Calculated properties

| crystal | symmetry | case | theory | lowest energy found relative to the nearest pair (charge -4, 3.88 Å apart) [eV] | lowest energy found relative to the nearest pair (charge -4, 4.05 Å apart) [eV] | lowest energy found relative to the nearest pair (charge -4, 4.27 Å apart) [eV] | lowest energy found relative to the nearest pair (charge -4, 4.4 Å apart) [eV] | lowest energy found relative to the nearest pair (charge -4, 4.47 Å apart) [eV] | lowest energy found relative to the nearest pair (charge -4, 4.52 Å apart) [eV] |
|---|---|---|---|---|---|---|---|---|---|
| monoclinic ZrO2 | P21/c | (C_O + Sr_Zr) complex | DFT-r2SCAN | -0.90 | -0.76 | -0.75 | -0.83 | -0.74 | -0.51 |